Calculated properties

At the r2SCAN level, SrO (P63/mmc) shows a C11 of 163 GPa, a C12 of 58.5 GPa, a C13 of 48.7 GPa, a C33 of 193 GPa and a C44 of 45.9 GPa.

According to r2SCAN+U, SrCo(SeO<sub>4</sub>)<sub>2</sub> (R-3) has a C11 of 121 GPa, a C12 of 48.8 GPa, a C13 of 37.3 GPa, a C33 of 75.1 GPa, a C44 of 36.7 GPa and a C14 of 11.2 GPa.

At the r2SCAN level, Y<sub>3</sub>Pt<sub>2</sub>Ga<sub>9</sub> (Immm) shows a C11 of 178 GPa, a C12 of 59.2 GPa, a C13 of 64.5 GPa, a C22 of 145 GPa, a C23 of 61.5 GPa and a C33 of 204 GPa.

At the r2SCAN+rVV10 level, PuTe<sub>3</sub> (Cmcm) shows a C44 of 14.7 GPa, a C55 of 53.3 GPa and a C66 of 15.0 GPa.

At the r2SCAN level, CaSi(PO<sub>4</sub>)<sub>2</sub> (C2/m) shows a C11 of 179 GPa, a C12 of 89.1 GPa, a C13 of 34.2 GPa, a C22 of 352 GPa, a C23 of 54.8 GPa and a C33 of 146 GPa.

According to r2SCAN, Cu2PS3 (Imm2) has a C11 of 174 GPa, a C12 of 30.0 GPa, a C13 of 63.1 GPa, a C22 of 151 GPa, a C23 of 60.1 GPa and a C33 of 92.7 GPa.

According to r2SCAN+rVV10, La<sub>2</sub>SnN (Cccm) has a C44 of 18.0 GPa, a C55 of 8.8 GPa and a C66 of 25.6 GPa.

According to r2SCAN+rVV10, BaTe<sub>2</sub>F<sub>10</sub> (C2/c) has a C44 of 24.3 GPa, a C55 of 20.5 GPa, a C66 of 11.6 GPa, a C15 of -5.4 GPa, a C25 of -0.3 GPa and a C35 of 9.1 GPa.

At the r2SCAN level, La<sub>4</sub>AgAu<sub>3</sub> (Pm) shows a C46 of 0.6 GPa.

According to r2SCAN+rVV10, Sr<sub>2</sub>Mg<sub>2</sub>Sb<sub>3</sub> (C2/m) has a C11 of 76.7 GPa, a C12 of 19.1 GPa, a C13 of 19.8 GPa, a C22 of 80.7 GPa, a C23 of 28.5 GPa and a C33 of 71.2 GPa.

According to r2SCAN+U+rVV10, NaMn3Cl8 (C2/m) has a C46 of 1.1 GPa.

At the r2SCAN+rVV10 level, C26H26Cd2N4O10 (P-1) shows a C44 of 5.6 GPa, a C55 of 15.5 GPa, a C66 of 6.9 GPa, a C14 of 0.7 GPa, a C15 of 8.0 GPa and a C16 of -5.1 GPa.

At the r2SCAN level, Ba<sub>2</sub>Sn<sub>8</sub>Bi (P-1) shows a C45 of 3.3 GPa, a C46 of 3.2 GPa and a C56 of -2.1 GPa.

According to r2SCAN+rVV10, tetrachloromethane phase III has a C44 of 6.3 GPa, a C55 of 4.5 GPa, a C66 of 6.1 GPa, a C15 of 2.6 GPa, a C25 of -1.5 GPa and a C35 of -0.2 GPa.

At the r2SCAN level, Zr<sub>6</sub>AuZn<sub>5</sub> (Immm) shows a C11 of 189 GPa, a C12 of 104 GPa, a C13 of 61.8 GPa, a C22 of 142 GPa, a C23 of 105 GPa and a C33 of 188 GPa.

At the r2SCAN level, Mg<sub>4</sub>Al<sub>3</sub> (P6/mmm) shows a C11 of 105 GPa, a C12 of 46.1 GPa, a C13 of 26.2 GPa, a C33 of 92.4 GPa and a C44 of 15.6 GPa.